DFT results

MACE-MPA-0 (machine-learned potential) gives Cd$_2$Zn$_3$STe$_4$ in R3m a unit-cell volume (hexagonal axes) of 918.3 Å³, a number of formula units Z of 3 and a volume per atom of 30.61 Å³.

GGA-PBE predicts that BaSrZnAs$_2$ in P3m1 has a cell volume (5 atoms) of 153.1 Å³.

r2SCAN meta-GGA gives SrAg$_2$GaSn in Imm2 a unit cell volume of 235.3 Å³ and a number of atoms in the cell of 10.

BEEF-vdW predicts that SrLaAgIn in F-43m has a volume of the unit cell (16 atoms) of 503.1 Å³ and a volume per atom of 31.44 Å³.

Tersoff (force field) gives SiGe$_7$ in P-43m a unit cell volume of 178.2 Å³, a number of formula units Z of 1 and a volume per atom of 22.28 Å³.

DFT-LDA predicts that Zn$_2$SSe in P3m1 has a cell volume V of 82.14 Å³ and a number of formula units Z of 1.

r2SCAN meta-GGA predicts that WMo$_3$N$_4$ in Pmm2 has a volume of the unit cell of 80.94 Å³, a number of atoms in the cell of 8 and a volume per atom of 10.12 Å³.

SOGGA11 gives WMo$_2$Ru$_2$ in Fmm2 a volume of the conventional unit cell (Z = 4) of 305.9 Å³.

GFN1-xTB (tight binding) predicts that GaAl$_4$As$_4$P in I-4 has a unit-cell volume of 439.2 Å³, a number of formula units Z of 2 and a volume per atom of 21.96 Å³.

r²SCAN+rVV10 predicts that ThCoSi in I4$_1$md has a unit cell volume of 229.3 Å³ and a number of atoms in the cell of 12.

r²SCAN+rVV10 gives La$_3$SeS$_2$ in Immm a unit cell volume of 314.2 Å³, a number of formula units Z of 2 and a volume per atom of 26.18 Å³.

PET-OMAD-S (machine-learned potential) gives strontium tungstate (SrWO$_4$) in P2/c a cell volume of 165.1 Å³ and a number of formula units Z of 2.

r2SCAN meta-GGA gives AuZn$_2$Ag in P4/mmm a unit cell volume of 62.68 Å³ and a number of formula units Z of 1.

r2SCAN meta-GGA gives Re2SiC in P63/mmc a volume of the conventional unit cell (8 atoms) of 94.88 Å³.

MS2 gives cubic perovskite lead metastannate a unit cell volume (Z = 1) of 67.26 Å³.

MACE-MPA-0 (machine-learned potential) predicts that Ca$_2$TiRuO$_6$ in P4/mmm has a unit cell volume of 119.4 Å³ and a number of formula units Z of 1.

EAM (force field) gives FePt$_4$Co$_2$Ni in P-4m2 a unit cell volume (Z = 1) of 102.4 Å³.

GGA-PBE predicts that Cd$_5$S$_4$Se in R3m has a cell volume (hexagonal axes) of 804.3 Å³ and a number of atoms in the cell of 30.

GGA-PBE predicts that Sr$_2$MnCoO$_6$ in P4/mmm has a cell volume V (10 atoms) of 113.2 Å³.

MACE-MPA-0 (machine-learned potential) predicts that In2TiMoO6 in P4/mmm, #123 has a cell volume of 129.8 Å³ and a number of atoms in the cell of 10.

MACE-MPA-0 (machine-learned potential) predicts that Zr3TaC2 in C2/m has a unit cell volume (24 atoms) of 389.7 Å³.

r²SCAN+rVV10 gives neodymium tritelluride (NdTe$_3$) in Cmcm a unit-cell volume of 501.6 Å³ and a number of atoms in the cell of 16.

r²SCAN+rVV10 predicts that BaAgTe$_2$S$_4$ in I-42m has a unit cell volume (16 atoms) of 400.2 Å³ and a volume per atom of 25.01 Å³.

r2SCAN meta-GGA predicts that SrGaP in P4/nmm has a unit cell volume of 163.4 Å³, a number of atoms in the cell of 6 and a volume per atom of 27.23 Å³.